Simulation summary

At the r²SCAN level, ordered Ta0.5Nb0.5Fe (space group #225) shows a net magnetic moment of 0.51 μB/atom. According to r²SCAN, HgAsP (space group #24) has a net magnetic moment of 0.00 μB/atom. At the r²SCAN level, MnTi4 (space group #87) shows a net magnetic moment of 0.00 μB/atom. According to PBEsol, MnIr2Zn (space group Fm-3m) (remark: not the ground state) has a net magnetic moment of 0.77 μB/atom. At the r2SCAN+U level, VPuRbCl6 (space group #163) shows a net magnetic moment of 0.00 μB/atom. At the r²SCAN level, TiCaC (space group #129) shows a net magnetic moment of 0.02 μB/atom. At the r2SCAN+U level, CaMn2F6 (space group Ccce) shows a net magnetic moment of 0.00 μB/atom. At the r2SCAN+U level, CrTi2O6 (space group C2/m) shows a net magnetic moment of 0.22 μB/atom. At the r²SCAN level, Sr2CuIO6 (space group I4/m) shows a net magnetic moment of 0.01 μB/atom. At the r2SCAN+U+rVV10 level, Sn2MnBr6 (space group #12) shows a net magnetic moment of 0.00 μB/atom. As measured, Mn3Ga (I4/mmm) has a saturation moment per atom of 0.25 μB (tetragonal D0_22, approximate value). At the LDA level, D022-Mn3Ga (space group I4/mmm) shows a net magnetic moment of 0.46 μB/atom. At the r²SCAN level, Zr4N3 (space group #139) shows a net magnetic moment of 0.00 μB/atom. At the r2SCAN+U level, CuRbCl2F (space group #140) shows a net magnetic moment of 0.00 μB/atom. At the sX-LDA level, HfCoCu2Se4 (space group #121) shows a net magnetic moment of 0.00 μB/atom. According to r²SCAN, Ni15CoGe4 (space group #123) has a net magnetic moment of 0.28 μB/atom. According to revPBE+D3, CoSc2 (space group #140) has a net magnetic moment of 0.00 μB/atom. At the r²SCAN level, Cr2MoV2 (space group #166) shows a net magnetic moment of 0.00 μB/atom. At the PBEsol level, Ni4PdCo (space group #6) shows a net magnetic moment of 0.78 μB/atom. At the r²SCAN level, Hf2NbC3 (space group Immm) shows a net magnetic moment of 0.00 μB/atom. At the r²SCAN level, Au7Ca13 (space group #148) shows a net magnetic moment of 0.00 μB/atom. At the r²SCAN level, Nb5TiC4 (space group #12) shows a net magnetic moment of 0.00 μB/atom. According to optB86b-vdW, germanium disulphide (space group #15) has a net magnetic moment of 0.00 μB/atom. According to r²SCAN, NiFeSb4 (space group #10) has a net magnetic moment of 0.00 μB/atom. At the r²SCAN level, Au16Cs15 (space group #25) shows a net magnetic moment of 0.00 μB/atom. According to rVV10, Ag2Ti (space group #65) (on the lattice of TiRu2) has a net magnetic moment of 0.40 μB/atom. According to r²SCAN, Pu2UAcO8 (space group #47) has a net magnetic moment of 0.75 μB/atom. According to r²SCAN, Y6Si2Bi (space group #71) has a net magnetic moment of 0.00 μB/atom. According to r2SCAN+U, WSc3O7 (space group #20) has a net magnetic moment of 0.00 μB/atom. At the vdW-DF-cx level, Ti2CrMn2Fe (space group C2/m) (on the lattice of Zr2CrMn2Fe) (remark: doubtful) shows a net magnetic moment of 0.53 μB/atom. According to r2SCAN+rVV10, Bi2Se3O10 (space group #15) has a net magnetic moment of 0.00 μB/atom. At the r²SCAN level, RhCoZrHf (space group #216) shows a net magnetic moment of 0.42 μB/atom. At the r²SCAN level, Zn2Co3Mg (space group #189) shows a net magnetic moment of 0.83 μB/atom.